| Crystal | Space group | Functional | Result |
|---|---|---|---|
| LiNb12C9O6 | P-31m | DFT (r2SCAN) | unit cell volume (Z = 1) 331.0 Å³ |
| CoFe₂ | P3̄m1 | PET-OMat-S (machine-learned potential) | cell volume V (Z = 1) 34.47 Å³ |
| VFeO3 | R3 | revPBE | unit cell volume (hexagonal axes) 309.8 Å³; number of atoms in the cell 30; volume per atom 10.33 Å³ |
| Pb(OH)Cl | C2/m | r2SCAN+rVV10 | volume of the conventional unit cell (16 atoms) 276.2 Å³; volume per atom 17.26 Å³ |
| scandium sesquisulfide | P3̄m1 | PET-MAD-S 1.6+D3(BJ) (machine-learned potential) | volume of the conventional unit cell (5 atoms) 106.3 Å³ |
| Ga₂InTeSe₂ | Cm | MACE-MPA-0+D3(BJ) (machine-learned potential) | unit cell volume 665.6 Å³; number of atoms in the cell 24 |
| hexagonal close-packed tungsten | - | DFT-PBE | unit cell volume 33.08 Å³; number of atoms in the cell 2 |
| Pt₄NiCo₃ | Im3̄m | PET-OMat-S (machine-learned potential) | cell volume V 216.3 Å³; number of atoms in the cell 16 |
| Y3RhTe4 | Amm2 | r2SCAN+rVV10 | unit cell volume (Z = 2) 494.4 Å³ |
| Pd₄Ba₂PAs₃ | P4mm | DFT-PBE | cell volume 223.9 Å³; number of formula units Z 1 |
| Ru₂Sr₇O₁₂ | Pbam | DFT-PBEsol | cell volume (Z = 2) 614.0 Å³; volume per atom 14.62 Å³ |
| Pd₂HfMg | Fm3̄m | PET-OMat-S (machine-learned potential) | cell volume 276.6 Å³; number of atoms in the cell 16 |
| AlLiCu₄ | C2/m | DFT (r2SCAN) | conventional cell volume (12 atoms) 144.5 Å³ |
| TiPbSr₂O₆ | P2₁/c | DFT (r2SCAN) | conventional cell volume 265.2 Å³; number of formula units Z 2 |
| AlCu₂Sc₃ | P4/mmm | DFT (r2SCAN) | unit cell volume (Z = 1) 106.6 Å³ |
| Cu₅Ge | R32 | DFT (r2SCAN) | conventional cell volume (hexagonal axes) 216.2 Å³; number of atoms in the cell 18 |
| AuSF | C2/m | HSE06+D3(BJ) | conventional cell volume (12 atoms) 213.4 Å³ |
| InSc₂Ag | Pmmm | DFT-PBEsol | unit cell volume 82.16 Å³; number of atoms in the cell 4; volume per atom 20.54 Å³ |
| Re₂WTaP₄ | Fmm2 | PET-OMat-S (machine-learned potential) | unit cell volume (32 atoms) 469.9 Å³ |
| NiPrO₂ | P4/mmm | SevenNet-l3i5 (machine-learned potential) | volume of the conventional unit cell 52.40 Å³; number of formula units Z 1 |
| Mo3C2 | R-3c | DFT (r2SCAN) | conventional cell volume (hexagonal axes) 350.7 Å³; number of formula units Z 6; volume per atom 11.69 Å³ |
| Y2Au3Ge | Pmm2 | DFT (r2SCAN) | unit cell volume (Z = 1) 127.2 Å³ |
| SnNbS₄ | Cmmm | PW91 | volume of the unit cell (Z = 2) 276.5 Å³ |
| ZnAgSr | C2/m | DFT (r2SCAN) | volume of the unit cell (Z = 4) 294.8 Å³ |
| cubic zirconium trialuminide | - | DFT (r2SCAN) | volume of the unit cell (4 atoms) 68.20 Å³; volume per atom 17.05 Å³ |
| ScGa3N4 | P-43m | DFT (r2SCAN) | volume of the unit cell 96.94 Å³; number of formula units Z 1; volume per atom 12.12 Å³ |
| GaLiGe | P6₃mc | DFT (r2SCAN) | unit cell volume (6 atoms) 102.3 Å³ |
| Cs6Na2Pb | Fm-3m | r2SCAN+rVV10 | unit-cell volume (36 atoms) 2941 Å³ |
| Mg₂LuYP₂O₂ | P2/m | DFT-PBEsol | cell volume 272.2 Å³; number of atoms in the cell 16 |
| MoCaPb₂O₆ | C2/m | DFT (r2SCAN) | cell volume V (Z = 2) 283.1 Å³ |
| alpha-zirconium | P6₃/mmc | MEAM (force field) | unit cell volume 46.33 Å³; number of atoms in the cell 2; volume per atom 23.17 Å³ |
| Re₄Si₇ | Cm | B3LYP | unit-cell volume (Z = 4) 620.8 Å³ |